Simulation summary

| Compound | Symmetry | Theory | Result |
|---|---|---|---|
| Si$_{2}$CGe | Fmm2, no. 42 | SCAN+rVV10 | cell volume V (16 atoms) 259.8 Å³; volume per atom 16.24 Å³ |
| Th$_{3}$Sb$_{4}$ | I$\bar{4}$3d, no. 220 | r2SCANh | unit cell volume (Z = 4) 843.4 Å³ |
| CuBC4N4 | P-43m | r2SCAN | volume of the conventional unit cell (10 atoms) 156.2 Å³; volume per atom 15.62 Å³ |
| Au$_{2}$Lu | P6/mmm, no. 191 | HSE06 | unit-cell volume 63.15 Å³; number of atoms in the cell 3 |
| Nb$_{3}$SnPb$_{2}$O$_{9}$ | P$\bar{3}$m1, no. 164 | PBEsol | conventional cell volume 196.9 Å³; number of formula units Z 1 |
| Ti2VIr3Ga3 | P63/mcm | PBE | unit cell volume 264.4 Å³; number of atoms in the cell 18 |
| NbTi$_{3}$Hf$_{2}$N$_{6}$ | P$\bar{3}$m1, no. 164 | BEEF-vdW | volume of the unit cell 127.0 Å³; number of atoms in the cell 12 |
| Cd$_{3}$Gd | P6$_{3}$/mmc, no. 194 | r2SCAN | unit-cell volume 189.3 Å³; number of formula units Z 2; volume per atom 23.66 Å³ |
| BaFeSi | P21/c | PBE | volume of the conventional unit cell (12 atoms) 306.5 Å³; volume per atom 25.54 Å³ |
| Al$_{5}$P$_{3}$Sb$_{2}$ | R3m, no. 160 | PET-MAD-S 1.6 (machine-learned potential) | conventional cell volume (hexagonal axes) 715.5 Å³; number of formula units Z 3; volume per atom 23.85 Å³ |
| Si$_{16}$C$_{15}$N | Cm, no. 8 | r2SCANh | unit cell volume (128 atoms) 1318 Å³; volume per atom 10.30 Å³ |
| Ba$_{3}$Ge$_{4}$Se | Pnma, no. 62 | r2SCAN+rVV10 | volume of the conventional unit cell 1011 Å³; number of atoms in the cell 32; volume per atom 31.58 Å³ |
| GaAcSe$_{3}$ | C2/m, no. 12 | r2SCAN+rVV10 | unit cell volume (Z = 4) 555.8 Å³ |
| Rh$_{5}$W | P$\bar{6}$2m, no. 189 | r2SCAN | cell volume V (Z = 1) 83.70 Å³; volume per atom 13.95 Å³ |
| Mg3BeS4 | P-43m | HSE06 | unit-cell volume 163.0 Å³; number of atoms in the cell 8 |
| Al$_{2}$CuPN$_{4}$ | Pc, no. 7 | r2SCAN | unit-cell volume (Z = 2) 160.0 Å³ |
| NaSb$_{7}$Te$_{2}$ | R$\bar{3}$m, no. 166 | r2SCAN+rVV10 | conventional cell volume (hexagonal axes) 897.0 Å³; number of atoms in the cell 30 |
| NbPt6Ga | P4/mmm | r2SCAN | unit-cell volume (8 atoms) 122.7 Å³ |
| AgYO | Cmce, no. 64 | r2SCAN | cell volume V 441.1 Å³; number of formula units Z 8 |
| fcc Pd | - | EAM (force field) | unit cell volume 58.86 Å³; number of atoms in the cell 4 |
| Zr$_{2}$PH$_{2}$ | P$\bar{3}$m1, no. 164 | r2SCAN | unit cell volume (Z = 1) 65.05 Å³ |
| In$_{7}$AsP$_{6}$ | Cmc2$_{1}$, no. 36 | r2SCAN+rVV10 | conventional cell volume (56 atoms) 1446 Å³; volume per atom 25.83 Å³ |
| Pb$_{5}$SnSi$_{2}$ | Amm2, no. 38 | r2SCAN | cell volume V (Z = 2) 557.9 Å³ |
| Sn$_{6}$Ge$_{5}$Si$_{5}$ | P3m1, no. 156 | PBEsol | unit cell volume (16 atoms) 416.2 Å³ |
| NiPtSi$_{2}$ | P4mm, no. 99 | PBEsol | unit cell volume (Z = 1) 51.59 Å³; volume per atom 12.90 Å³ |
| Ba$_{2}$Sb | I4/mmm, no. 139 | PET-MAD-S 1.6 (machine-learned potential) | volume of the unit cell 513.4 Å³; number of formula units Z 4 |
| ScTiBr$_{6}$ | R$\bar{3}$, no. 148 | SevenNet-l3i5 (machine-learned potential) | unit-cell volume (hexagonal axes, 24 atoms) 701.0 Å³; volume per atom 29.21 Å³ |
| Pd2Te2SeS | Pm | AM05 | conventional cell volume 123.9 Å³; number of atoms in the cell 6 |
| CaRbF$_{3}$ | P4/mbm, no. 127 | HSE06 | volume of the unit cell 178.6 Å³; number of atoms in the cell 10 |
| ZrCo2P2 | I4/mmm | HSE12 | cell volume 125.0 Å³; number of atoms in the cell 10 |
| GaZnAg$_{2}$ | Imm2, no. 44 | r2SCAN | volume of the unit cell 129.9 Å³; number of formula units Z 2 |
| TcMoTaHf$_{3}$Ba$_{6}$O$_{18}$ | P4mm, no. 99 | r2SCAN | unit cell volume (30 atoms) 421.8 Å³ |